Computed values

According to HSE06 hybrid DFT, tetragonal Ni3Pt5Si4 (I-42m, No. 121) (I-42m atomic arrangement with 58% mixed pairs) has a density of electronic states g(E) within roughly 0.4 eV on either side of the Fermi level of 0.316 states/eV per atom. According to DFT-LDA, tetragonal ordered In0.5Ga0.5N (P-4m2, No. 115) (remark: doubtful: it includes the strain energy of another functional's geometry) has an energy of mixing ΔE_mix (reference states: GaN and InN, both in space group F-43m) of 35.80 meV atom⁻¹. According to r2SCAN meta-GGA, Sr incorporated on the Rb sublattice (Sr(Rb)) in tetragonal Cl5NiRb2 (I4mm, No. 107) (1 in every 8 substituted) has a calculated widest gap in the density of states around EF of 0.583 eV and a calculated occupied-unoccupied gap of 0.122 eV. At the DFT (PBEsol) level, cubic Fe4TaV (F-43m, No. 216) (remark: doubtful) shows a density of electronic states g(E) within roughly 0.2 eV on either side of the Fermi level of 1.432 states/eV per atom, a spin polarisation in the vicinity of the Fermi level of 0.94 %, a VRH shear modulus G of 118.8 GPa, a modulus of elasticity (Hill average) of 299.1 GPa, a C11 of 335.7 GPa and a C12 of 143.1 GPa. According to r2SCAN meta-GGA, monoclinic Ag2GeIn2S6 (Cc, No. 9) has a slope of Eg versus pressure of -26.6 meV/GPa, a calculated ∂Eg/∂(ln V) of 0.97 eV, a calculated rate of change of the minimum vertical gap with the natural logarithm of volume of 0.97 eV and an inverse volume compressibility of 36.5 GPa. According to the study of adsorption in HSE06+D4 (starting from r²SCAN's structures), the (100) surface of FeB2 (Pnma) has an O adsorption energy (HSE06+D4) of -0.65 eV, a S adsorption energy (HSE06+D4) of -2.32 eV and a HSE06-D4 adsorption energy of O relative to that of S of 1.674 eV. At the HSE06 + spin-orbit coupling level, CB electrons in cubic HgNa2Pb (F-43m, No. 216) shows a maximum PF/τ at 300 K of 14 ×10¹⁰ W/(m K² s), a maximum PF/τ at 600 K of 49 ×10¹⁰ W/(m K² s) and a maximum PF/τ at 900 K of 94 ×10¹⁰ W/(m K² s). At the r2SCAN meta-GGA level, trigonal Cu2LiP2Tb (P-3m1, No. 164) shows a Drude plasma frequency of 2.00 eV, a Fermi velocity vF (rms) of 6.43 ×10⁵ m/s, an electrical resistivity times electron MFP of 81.7 ×10⁻¹⁶ Ω m², a ħω_p,min of 1.92 eV, a largest principal value of ωp of 2.15 eV and a ρλ product along the best axis of 74.8 ×10⁻¹⁶ Ω m². At the r2SCAN meta-GGA level, tetragonal B2MoTa2 (P4/mbm, No. 127) shows a principal component of the electric field gradient at the tantalum site of -8.13 ×10²¹ V/m², a (Vxx − Vyy)/Vzz at the Ta site of 0.50, an abs(CQ) for Ta of 623 MHz, a highest nuclear quadrupole resonance frequency of tantalum of 130 MHz, a principal component of the electric field gradient at the molybdenum site of 1.28 ×10²¹ V/m² and a (Vxx − Vyy)/Vzz at the Mo site of 0.00. At the r²SCAN+U level, trigonal F6Mn2Ra (P-31m, No. 162) shows a principal component of the electric field gradient at the radium site of -9.07 ×10²¹ V/m², a (Vxx − Vyy)/Vzz at the Ra site of 0.00, a principal component of the electric field gradient at the manganese site of 0.56 ×10²¹ V/m², a (Vxx − Vyy)/Vzz at the Mn site of 0.00, an abs(CQ) for Mn of 4.44 MHz and a highest nuclear quadrupole resonance frequency of manganese of 1.33 MHz. At the r2SCAN meta-GGA level, TbFe6Sn6 (Cmcm) (remark: 4f levels left out) shows a calculated band-gap energy of 0.00 eV. According to r2SCAN meta-GGA, U2N2S (P-3m1) has a magnitude of ms(U) with SOC of 1.35 Bohr magnetons. According to r2SCAN meta-GGA, hexagonal Ag3CaIn2 (P63/mmc, No. 194) has a spectral reflectance R(λ) at 450 nm of 73 %, a spectral reflectance R(λ) at 550 nm of 71 %, a spectral reflectance R(λ) at 633 nm of 66 % and a spectral reflectance R(λ) at 650 nm of 66 %. At the r2SCAN meta-GGA level, tetragonal GeIrNi2 (P4/mmm, No. 123) shows a fractional change in magnetic moment per fractional change in volume of 2.07 and an inverse volume compressibility of 236 GPa. According to r2SCAN meta-GGA, rhombohedral Co3ZnZr2 (R-3m, No. 166) has a hyperbolic bandwidth of 0.00 eV and an average imaginary part of the interband relative permittivity (800–2500 nm) of 44. At the r2SCAN meta-GGA level, triclinic Cr2CuO6 (P-1, No. 2) shows a net spin moment of 0.11 μ_B/atom. According to DD-RSH-CAM, interstitial Cu in rutile SnO2 (P42/mnm) has a (2+/3+) charge transition level above the VBM of 0.30 eV and a (2+/3+) charge transition level below the CBM of 3.84 eV. According to HSE06 hybrid DFT, CsCl-type MnPd (+2.4% (001) biaxial strain) (remark: not the ground state) has a density of electronic states g(E) within roughly 0.2 eV on either side of the Fermi level of 0.298 states/eV per atom, a spin polarisation in the vicinity of the Fermi level of -21.84 %, a maximum spin magnetic moment on a single atom of 4.480 Bohr magnetons and an average in-plane normal stress (+ tensile, − compressive) of 1.200 GPa. When unstrained MnPd (CuAuI type, P4/mmm) is measured, the ordered moment is 4.4 μB (for Mn, 298 K, neutron diffraction). According to BLYP, a (100)-oriented tetragonal Hf5N4 surface (I4/m, No. 87) (t_film = 3.5 Å) has a workfunction of 2.08 eV. According to DFT (PBEsol), Pb2CdSnTe4 (R3m) has a mean atomic volume of 31.2 Å^3/atom. According to HSE06 + spin-orbit coupling, CB electrons in cubic Ag3FO4Se (P-43m, No. 215) has a S (600 K, doping 1e+18 cm⁻³) of -455 uV/K, a S (600 K, doping 1e+19 cm⁻³) of -261 uV/K and a S (600 K, doping 1e+20 cm⁻³) of -98 uV/K. According to r2SCAN meta-GGA, tetragonal GaSiY (I41md, No. 109) has a principal component of the electric field gradient at the silicon site of -1.71 ×10²¹ V/m² and a (Vxx − Vyy)/Vzz at the Si site of 0.43. According to r²SCAN with HSE06 band edges, F incorporated on the O sublattice (F(O)) in columbite-type magnesium metavanadate (Wyckoff position 8d at (0.1, 0.4, 0.05)) (remark: further charges may be stable) has a number of unpaired electrons per defect of charge +1 of 0.00 and a number of unpaired electrons per defect of charge 0 of 1. At the r2SCAN meta-GGA level, Sr2RuCuN (P4/mmm) shows a hyperbolic bandwidth of 0.00 eV and an average imaginary part of the interband relative permittivity (800–2500 nm) of 22. According to rVV10, TiSnS4 (P3m1) has a minimum optical phonon frequency ω_min at the Γ point (imaginary modes negative) of -45.74 cm⁻¹. At the r²SCAN+rVV10 level, triclinic C11H11CdN3O8 (P-1, No. 2) shows an energy offset between the first and second valence bands of 0.03 eV. According to Boltzmann equation in r²SCAN+rVV10, orthorhombic Al2As2MgSe (Imm2, No. 44) (temperature: 300) has an average κ_lat (r2SCAN+vdW, 300 K) of 28.3 W m-1 K-1, a lattice thermal conductivity along the least conductive direction at 300 K (BTE, r2SCAN) of 23.67 W m-1 K-1, a max/min LTC anisotropy at 300 K (DFT-r2SCAN + BTE) of 1.43, a mean fractional phonon linewidth at T = 300 K from r²SCAN Boltzmann transport calculations of 0.54 % and a wave-like tunneling fraction of the lattice thermal conductivity at 300 K from the Boltzmann transport equation with r2SCAN of 0.18 %. At the r²SCAN+rVV10 level, monoclinic CaCuTe3V (P21/m, No. 11) (temp. 300 K) shows a single-grain lattice thermal conductivity κl (a axis, 100 nm grain) of 0.66 W m-1 K-1, an intragrain lattice thermal conductivity along b for a grain size of 100 nm of 1.5 W m-1 K-1 and a phonon thermal conductivity in the c direction inside one 100 nm grain of 0.59 W m-1 K-1. At the r²SCAN+rVV10 level, cubic KNa2Sb (Fm-3m, No. 225) shows a hull distance of 0.0 meV atom⁻¹, a cohesive energy per atom of 2.08 eV/atom, a theoretical density of 3.05 g/cm³ and a ΔEf with SOC of -0.588 eV/atom. At the r²SCAN+rVV10 level, amorphous Sb28Ge21Si6Te45 (remark: a learned potential made the glass) shows a cv (harmonic, 500 K) of 0.227 J/(g K) and a cv (harmonic, 600 K) of 0.228 J/(g K). At the a dielectric-dependent hybrid + spin-orbit coupling level, the β-(Al0.625Ga0.375)2O3/β-AlIn0.25Ga0.75O3 heterojunction (substrate: β-Ga2O3(010)) (remark: this method failed a lab check: barrier for holes) shows a ΔEv (β-(Al0.625Ga0.375)2O3 relative to β-AlIn0.25Ga0.75O3) of 0.0208 eV. At the HSE06 hybrid DFT level, p-type transport in alpha-ErLiO2 shows a S (600 K, doping 1e+18 cm⁻³) of 806 uV/K, a S (600 K, doping 1e+19 cm⁻³) of 608 uV/K, a S (600 K, doping 1e+20 cm⁻³) of 409 uV/K and a S (600 K, doping 1e+21 cm⁻³) of 212 uV/K.